Computed values

Formula; Space group; Case; Theory; Remark; Result
Sr₂Rh₃CuGa₄; P-4m2; -; r²SCAN; -; "unscreened free-carrier plasma energy ħω_p 4.35 eV; smallest principal value of unscreened ħω_p 3.18 eV; lowest plasmon energy 12.74 eV; Q_LSP (−ε′/ε″) at 633 nm 0.57; solar absorptance αs (opaque) 34 %; T_lum (film thickness 10 nm) 33 %"
Ba3BiSb; P21/c; -; HSE06; -; calculated energy gap 0.83 eV
(001) YRhIr surface; Imma; terminated by 2 Rh over Y; r²SCAN; -; electron work function 4.18 eV
NaLi₂BiBr₆; R3; -; r2SCAN+rVV10; -; calculated direct gap Eg,dir with spin-orbit coupling included 2.64 eV
Mg2Pd5Tl; Pbam; -; r²SCAN; -; E_form -0.53 eV/atom
Ba₃Al₃As₅; R-3c; substitutional carbon on the arsenic site (C_As), at (0.06, 0.2, 0.31), Wyckoff 36f, defect E_form minimized over allowed chemical potentials; r2SCAN+rVV10 with HSE06 band edges; further charges may be stable; defect formation energy E^f for a mid-gap Fermi level 1.66 eV
Ag₃Te₂; P-3m1; -; LDA; without LO-TO splitting; highest optical phonon frequency at Γ 141 cm^-1
(110) Zr₃PtN surface; Cmcm; thickness t = 12.8 Å; r²SCAN; -; density of states within about 0.2 eV of the Fermi energy 0.638 states/eV per atom
CuPuCl4; C2/c; -; r2SCAN+rVV10; -; "energy above hull (E_hull) 117 meV/atom; cohesive energy (E_coh) 3.95 eV/atom; D_calc 4.61 g cm⁻³; energy of formation including the spin-orbit interaction -1.749 eV/atom"
ScInAl2O6; P-3m1; -; rMS-RPBEl; -; average volume per atom 10.9 A^3/atom
4H-SiC; P63mc; La on Si's site, site 2a at 0 0 0; r2SCAN with HSE06 band edges; -; "zero-phonon transition energy for electron capture by the q = 0 defect 1.84 eV; reorganization energy for electron capture by the q = 0 defect 0.42 eV; average phonon energy for electron capture in charge state 0 71 meV; lower bound on the electron–phonon coupling strength (Huang–Rhys S) for electron capture at defect charge 0 6.0; classical energy barrier to non-radiative electron capture by the defect in charge state 0 1.18 eV; PL peak position for radiative electron capture by the 0 charge state 1.41 eV"
Ti₂O(PO₄)₂; C2/m; evaluated at temperature T = 600 K; r²SCAN; -; "κph ∥ a 2.4 W/(m K); κL along b 4.1 W/(m K); lattice thermal conductivity along the c axis 1.9 W/(m K)"
Pd₂SbTe₃; P-3; substitutional bismuth on the antimony site (Bi_Sb), 1-in-6 replacement; MACE-MPA-0 (machine-learned potential); -; substitutional energy -0.06 eV
Ga₂AlNAs₂; Cm; -; r²SCAN; -; E_form -0.47 eV/atom
MnAl₂Te₄; I-42m; -; r2SCAN+rVV10; -; "phonon cut-off frequency ν_max 370 cm^-1; highest LO phonon frequency at Γ 369 cm^-1; phonon band centre 159 cm^-1; θD (from mean phonon frequency) 305 K; widest phononic band gap 69 cm^-1; ZPE 29.6 meV/atom"
Pd₉AuSn₂; P-3m1; -; LDA; -; density of states within about 0.4 eV of the Fermi energy 0.520 states/eV per atom
ZrFeBC; P4/nmm; -; r²SCAN; -; density of electronic states at εF 0.23 per eV per atom
AgAu₂Zn; Cmmm; -; r²SCAN; -; "plasma frequency 7.94 eV; √⟨v_F²⟩ 12.3 ×10⁵ m/s; figure of merit ρ0λ 9.92 ×10⁻¹⁶ Ω m²; smallest principal plasma frequency 7.33 eV; largest intraband plasma frequency 8.28 eV; figure of merit ρλ along the optimal transport axis 9.40 ×10⁻¹⁶ Ω m²"
Ba₃Sn₅; Fdd2; -; r²SCAN; -; "Ba 5d contribution to N(EF) in states per eV per Ba atom 0.28; Sn 5s contribution to N(EF) in states per eV per Sn atom 0.010; Sn 5p contribution to N(EF) in states per eV per Sn atom 0.30"
CrGeTe3; R-3; -; r2SCAN+rVV10; -; "principal component of the electric field gradient at the chromium site -0.163 ×10²¹ V/m²; EFG asymmetry (Cr) 0.00; absolute value of eQV_zz/h at the chromium nucleus 0.589 MHz; highest ν_NQR(Cr) 0.295 MHz; principal component of the electric field gradient at the germanium site -5.76 ×10²¹ V/m²; EFG asymmetry (Ge) 0.00"
Y₃Zn₂In₄; C2/m; -; r²SCAN; -; ρλ along the worst axis 22.0 ×10⁻¹⁶ Ω m²
LiCo₆Ge₆; P6/mmm; -; r²SCAN; -; "stiffness coefficient c11 290 GPa; stiffness coefficient c12 86.2 GPa; stiffness coefficient c13 109 GPa; stiffness coefficient c33 381 GPa; stiffness coefficient c44 102 GPa"
YScRh₄Ga₂; P4/mmm; -; r²SCAN; -; ρλ along the worst axis 51.9 ×10⁻¹⁶ Ω m²
perovskite RbMnF₃; Pm-3m; -; r2SCAN+U and HSE06; -; ωLO,max 466 cm^-1